Calculated properties

Within PBEsol, orthorhombic Ca$_4$GaSn$_3$ in Pmm2 is found to have a magnetic moment per formula unit of 0.00 μB.
Within r2SCAN, monoclinic BCoTa in P2$_1$/m is found to have a magnetic moment per formula unit of 0.00 μB.
Within r2SCAN+U, La2MnTcO6 in P21/c is found to have a magnetic moment per formula unit of 2.0 μB.
Within r2SCAN, monoclinic dicalcium uranate in C2/c is found to have a magnetic moment per formula unit of 0.00 μB.